formula; symmetry; method; magnitude of the Seebeck coefficient at an electron concentration of 10¹⁸ cm⁻³ in that model [uV/K]; m*_DOS (electrons, HSE06 bands) [m_0]
YGaN2; Pmc2_1, #26; PBEsol, with HSE06's band energies; 290; 0.28